Formula & Symmetry & Theory & Sizes of the largest moments within atomic spheres (V) [μB] & Sizes of the largest moments within atomic spheres (O) [μB] \\
\hline
monoclinic CaV$_4$O$_8$ & No. 8 & HSE06 hybrid DFT & 1.48 & 0.11 \\